Computed values

Within r²SCAN, SnPd14Mn [P4/mmm, no. 123] is found to have a ħω_p of 4.34 eV, a √⟨v_F²⟩ of 3.28 ×10⁵ m/s, a ρ_0 × λ of 10.2 ×10⁻¹⁶ Ω m², a smallest principal plasma frequency of 3.97 eV, a largest intraband plasma frequency of 4.51 eV and a ρλ along the most favorable axis of 9.59 ×10⁻¹⁶ Ω m². Within r2SCANh, Ag3AsS4 [Pmn2_1, no. 31] is found to have a calculated min. direct gap of 1.56 eV, a volumetric mass density of 4.83 g/cc and an energy above the lowest-energy combination of other phases of -7 meV/atom. Within a dielectric-dependent hybrid+SOC, the La0.5Y0.5Sc0.75In0.25O3/barium stannate interface, coherently strained to (001)-oriented La0.5Y0.5Sc0.75In0.25O3 is found to have a valence band discontinuity ΔE_v (positive if higher in the first layer) of 0.704 eV, a calculated band gap E_g of the first layer of 6.516 eV and a calculated band gap E_g of the second layer of 3.644 eV. Within r²SCAN, Sn4Ni2La3 [C2/m, no. 12] is found to have a volume-normalised absorption cross-section of a small spherical particle in water over 400–700 nm of 14 μm²/μm³ and a volume-normalised absorption cross-section of a small spherical particle in water over 700–1350 nm of 5.8 μm²/μm³. NiAgF6 [R-3, no. 148] was studied in r2SCAN+U, where its K_0 equals 37 GPa. Within r²SCAN, a neutral O vacancy in Gd7O12 [R-3, no. 148] (Wyckoff site 18f, x = 0.04, y = 0.22, z = 0.4, O-rich chemical potential) is found to have an unrelaxed defect formation energy of 2.03 eV and a net magnetic moment change Δμ of 2 μ_B. Within r²SCAN, a neutral Ir vacancy (site 1 of 3) in Ir5Ru [Cmmm, no. 65] (36-atom simulation cell) is found to have an average outward displacement of the defect's nearest neighbors of -0.031 angstrom and a maximum host-atom displacement Δr_max of 0.059 angstrom. Within r2SCAN+rVV10, P63/mmc Zr(10-10) on Pnma NiSi(011) is found to have a work of separation per unit area of 5.09 J/m², a shortest interatomic distance across the interface of 2.67 angstrom and a contact potential V_c of -0.960 eV.